r2SCAN predicts that Zr$_2$CSb (P6$_3$/mmc) has a Drude plasma energy ħΩ_p of 4.84 eV, a root mean square (RMS) electron velocity on the Fermi surface of 5.75 ×10⁵ m/s, an interconnect figure of merit ρλ of 12.5 ×10⁻¹⁶ Ω m², a lowest plasma frequency ω$_p$ of 4.00 eV, a ħω_p (max) of 5.21 eV and a ρ × λ (best axis) of 10.8 ×10⁻¹⁶ Ω m². HSE06+SOC predicts that ordered Ga$_{0.5}$Al$_{0.5}$Sb (P-4m2) has an undoped a-axis Seebeck coefficient at 600 K of -316 μV K⁻¹, an undoped a-axis Seebeck coefficient at 900 K of -227 μV K⁻¹, an undoped thermopower at 600 K with ∇T along c of -299 μV K⁻¹ and an undoped thermopower at 900 K with ∇T along c of -193 μV K⁻¹. r2SCAN+rVV10 gives La2InSb (Cmcm) a modulus of the antimony nuclear quadrupole coupling e²Qq/h of 50.4 MHz and a highest nuclear quadrupole resonance frequency of antimony of 15.1 MHz. HSE06 gives H in an interstitial position in ZnBaPF (P4/nmm) a donor level (0/+) above E$_v$ of 1.21 eV and a donor ionization energy (0/+) of 0.01 eV.